MgHg$_2$S$_3$ (Imm2), Al substitutional on Mg, at the allowed chemical potentials that minimize its formation energy
functional: r²SCAN+rVV10 with HSE06 band edges
E$_{form}$ (E$_F$ at midgap): -0.54 eV